Computed values

According to r2SCAN+rVV10, cubic Ba₂HfS₆Sc (space group Fm3̄m, #225) has a mean Bader charge (Ba) of 1.57 e, a mean Bader charge (Sc) of 1.86 e, a mean Bader charge (Hf) of 2.26 e and a mean Bader charge (S) of -1.21 e.
According to r2SCAN+rVV10, monoclinic Cu₂K₂Te₄U (space group C2/m, #12) has a mean Bader charge (K) of 0.79 e, a mean Bader charge (Cu) of 0.21 e, a mean Bader charge (U) of 1.73 e and a mean Bader charge (Te) of -0.93 e.
At the DFT (r2SCAN) level, tetragonal Ga₂In₉Mg (space group P4/mmm, #123) shows a mean Bader charge (Mg) of 1.42 e, a mean Bader charge (In) of -0.13 e and a mean Bader charge (Ga) of -0.12 e.
According to DFT (r2SCAN), tetragonal CuHfSn₂ (space group P4/nmm, #129) has a mean Bader charge (Hf) of 1.40 e, a mean Bader charge (Cu) of -0.37 e and a mean Bader charge (Sn) of -0.51 e.
At the r2SCAN+rVV10 level, monoclinic C₇H₂Ag₂O₆ (space group C2/c, #15) shows a mean Bader charge (Ag) of 0.72 e, a mean Bader charge (H) of 0.17 e, a mean Bader charge (C) of 0.78 e and a mean Bader charge (O) of -1.21 e.
According to DFT (r2SCAN), orthorhombic La₂NiS₅Sc (space group Cmc2₁, #36) has a mean Bader charge (La) of 1.90 e, a mean Bader charge (Ni) of 0.46 e, a mean Bader charge (Sc) of 1.82 e and a mean Bader charge (S) of -1.22 e.
At the DFT (r2SCAN) level, Mg3Ir2Ga9 (space group Immm) shows a mean Bader charge (Mg) of 1.61 e, a mean Bader charge (Ir) of -1.45 e and a mean Bader charge (Ga) of -0.21 e.
According to r2SCAN+U, triclinic Cl₈KPuSn₂ (space group P1̄, #2) has a mean Bader charge (K) of 0.88 e, a mean Bader charge (Pu) of 2.08 e, a mean Bader charge (Sn) of 1.35 e and a mean Bader charge (Cl) of -0.71 e.
At the DFT (r2SCAN) level, tetragonal BaMgSr₂ (space group P4mm, #99) shows a mean Bader charge (Ba) of 0.75 e, a mean Bader charge (Sr) of 0.37 e and a mean Bader charge (Mg) of -1.49 e.
According to DFT (r2SCAN), monoclinic CrPaS₄ (space group C2/c, #15) has a mean Bader charge (Cr) of 1.41 e, a mean Bader charge (Pa) of 2.34 e and a mean Bader charge (S) of -0.94 e.
According to r2SCAN+rVV10, monoclinic C₆H₆CuIN₂O (space group P2₁/c, #14) has a mean Bader charge (Cu) of 0.45 e, a mean Bader charge (C) of 0.43 e, a mean Bader charge (O) of -1.24 e, a mean Bader charge (N) of -1.32 e, a mean Bader charge (H) of 0.22 e and a mean Bader charge (I) of -0.45 e.
At the r2SCAN+rVV10 level, triclinic C₂₄H₂₆N₂O₂Si₂ (space group P1̄, #2) shows a mean Bader charge (N) of -1.21 e, a mean Bader charge (Si) of 2.96 e, a mean Bader charge (C) of -0.10 e and a mean Bader charge (O) of -1.12 e.